Computed values

* Sc2SnO2 (I4/mmm, tetragonal): r2SCAN meta-GGA unscreened intraband plasma energy 5.39 eV, smallest eigenvalue of the unscreened plasma frequency tensor 0.48 eV, lowest plasmon energy 5.42 eV, solar absorptance of an opaque sample 47 %, hyperbolic bandwidth 1.41 eV
* KHfS2F (P21/m, monoclinic), F_S, 2e Wyckoff site, (x, y, z) = (0.66, 0.25, 0.37): r2SCAN with HSE06 band edges (remark: further charges may be stable) (+/0) CTL above the VBM 2.67 eV, (+/0) CTL below the CBM 0.08 eV
* WO2 (P42/mnm): r2SCAN+U magnetic polarization J 0.67 T, spin polarization at the Fermi level 100 %
* Cu2PtGa (P21/m, monoclinic): r2SCAN meta-GGA imaginary part of the interband dielectric function at 3 eV 12, imaginary part of the interband dielectric function at 5 eV 7.2
* Ta3Mo (Immm): r2SCAN meta-GGA lowest q = 0 optical phonon frequency ν_opt (minus sign if imaginary) 130.6 cm^-1
* Pd8Ge (I4/mmm): r2SCAN meta-GGA single-crystal elastic constant C11 263 GPa, single-crystal elastic constant C12 119 GPa, single-crystal elastic constant C13 171 GPa, single-crystal elastic constant C33 202 GPa, single-crystal elastic constant C44 59.3 GPa, single-crystal elastic constant C66 5.3 GPa
* FeIn2SbO7 (Imma, orthorhombic): r2SCAN+U principal EFG component V_zz at the Fe site 6.29 ×10²¹ V/m², η of the EFG at Fe 0.23, principal EFG component V_zz at the Sb site 9.82 ×10²¹ V/m², η of the EFG at Sb 0.34, magnitude of the Sb quadrupole coupling constant 129 MHz, highest pure quadrupole resonance frequency of antimony 37.9 MHz
* wurtzite gallium nitride, (Sc_Ga–N_i) defect complex: HSE06 hybrid DFT binding energy of the complex for Sc_Ga^{0} + N_i^{2+} ⇌ (Sc_Ga–N_i)^{2+} (> 0 is attractive) 0.34 eV, binding energy of the complex for Sc_Ga^{0} + N_i^{+} ⇌ (Sc_Ga–N_i)^{+} (> 0 is attractive) 0.16 eV, binding energy of the complex for Sc_Ga^{0} + N_i^{0} ⇌ (Sc_Ga–N_i)^{0} (> 0 is attractive) 0.77 eV, binding energy of the complex for Sc_Ga^{0} + N_i^{-} ⇌ (Sc_Ga–N_i)^{-} (> 0 is attractive) 0.97 eV
* ordered Hg0.2Zn0.8Te (R3m, rhombohedral): r2SCAN meta-GGA formation enthalpy -0.5 eV atom⁻¹
* MgBeSn2As4 (I-4), Be vacancy, in the growth that favours it most: r2SCAN+rVV10 with HSE06 band edges E_form (E_F at midgap) 1.32 eV
* CaFe6As4 (P-6m2, hexagonal): r2SCAN meta-GGA shear modulus μ 55.3 GPa, elastic modulus 135 GPa, Poisson ratio (ν) 0.22, mass per unit volume 6.72 g/cm^3, bulk modulus under hydrostatic loading 81.6 GPa, universal anisotropy index (5G_V/G_R + K_V/K_R − 6) 0.06
* strontium ye'elimite (Sr4Al6O12(SO4)) (I-43m, cubic): r2SCAN meta-GGA principal EFG component V_zz at the Sr site 7.55 ×10²¹ V/m², η of the EFG at Sr 0.00, magnitude of the Sr quadrupole coupling constant 55.7 MHz, highest pure quadrupole resonance frequency of strontium 9.28 MHz, principal EFG component V_zz at the Al site 1.57 ×10²¹ V/m², η of the EFG at Al 0.00
* Sr2SnO4 (Cmce), Al on Sn's site: r2SCAN with HSE06 band edges (remark: further charges may be stable) spectral width of the emission at T = 300 K (e⁻ capture, initial q = 0) 0.69 eV
* RaCd2Sb2 (P-3m1): GGA-PBEsol K_0 41 GPa
* ScZn5 (C2/m, monoclinic): r2SCAN meta-GGA PDOS(E_F) of scandium 3d orbitals per eV per atom of Sc 0.92, PDOS(E_F) of zinc 3d orbitals per eV per atom of Zn 0.008
* sodium hexafluorostannate (P-31m, trigonal): GGA-PBEsol mean atomic volume 14 Å³/atom
* cementite-type triiron boride, iron vacancy (V_Fe) diffusion, path: the easiest that leads in all three directions: r2SCAN on a learned potential's paths 3D migration barrier 1.24 eV
* Zr2Fe3Al (P63/mmc, hexagonal): r2SCAN meta-GGA Bader partial charge averaged over Zr sites 1.26 e, Bader partial charge averaged over Fe sites -0.99 e, Bader partial charge averaged over Al sites 0.46 e
* MgGeF4 (C2, monoclinic): r2SCAN+rVV10 and r2SCAN single-crystal elastic constant C44 27.3 GPa, single-crystal elastic constant C55 16.6 GPa, single-crystal elastic constant C66 6.8 GPa, single-crystal elastic constant C15 2.4 GPa, single-crystal elastic constant C25 -7.4 GPa, single-crystal elastic constant C35 -0.4 GPa
* TaO2I (Cmcm, orthorhombic): r2SCAN+rVV10 formation enthalpy -2.4 eV atom⁻¹
* (1 0 1)-oriented Fe3Co7 surface (C2/m, monoclinic): r2SCAN meta-GGA WF 4.8 eV
* (2 0 -1)-oriented MnCr2Se4 surface (C2/m, monoclinic), terminated by Se over Cr, Se and Mn, from the bulk band edges: HSE06 hybrid DFT surface electron affinity 4.5 eV
* ordered RbBr0.5Cl2.5 (R-3m, rhombohedral): HSE06 hybrid DFT calculated direct band gap 3.73 eV, calculated electronic band gap E_g with SOC included 3.50 eV
* SnGeSeTe (Pmmm, orthorhombic): PET-MAD-S 1.6 (machine-learned potential) formation enthalpy -0.1 eV atom⁻¹
* Sc2HfZn3 (P4/mmm, tetragonal): r2SCAN meta-GGA unscreened intraband plasma energy 3.50 eV, smallest eigenvalue of the unscreened plasma frequency tensor 2.94 eV, lowest plasmon energy 14.06 eV, solar absorptance of an opaque sample 48 %, light transmittance τ_v of a 10 nm layer 24 %, hyperbolic bandwidth 0.00 eV
* C8H7CoN3O2S2 (P-1, triclinic): r2SCAN+rVV10 single-crystal elastic constant C44 2.6 GPa, single-crystal elastic constant C55 3.1 GPa, single-crystal elastic constant C66 6.0 GPa, single-crystal elastic constant C14 0.2 GPa, single-crystal elastic constant C15 2.1 GPa, single-crystal elastic constant C16 -2.9 GPa
* NaAgTiBr6 (P312): r2SCAN+rVV10 principal EFG component V_zz at the Ti site -0.31 ×10²¹ V/m², η of the EFG at Ti 0.00, magnitude of the Ti quadrupole coupling constant 1.87 MHz, highest pure quadrupole resonance frequency of titanium 0.400 MHz, principal EFG component V_zz at the Br site 17.7 ×10²¹ V/m², η of the EFG at Br 0.72
* Hf2NbC3 (Immm, orthorhombic): r2SCAN meta-GGA K_0 269 GPa
* Ag2NiV2Te6 (P-1, triclinic): r2SCAN+rVV10 absolute value of the spin moment μ_S at the V site (SOC included) 2.09 μB
* Bi2Te2S (R3m, rhombohedral): r2SCAN+rVV10 m_e* in the ab plane 0.19 m0, effective electron mass in the c direction 0.62 m0
* Mg7Pt2Au2 (Imm2, orthorhombic): r2SCAN meta-GGA ρλ along the worst axis 17.5 ×10⁻¹⁶ Ω m²
* ordered Ge0.75Si0.25O2 (P3221, trigonal): r2SCAN meta-GGA net magnetic moment μ 0.0 Bohr magnetons per atom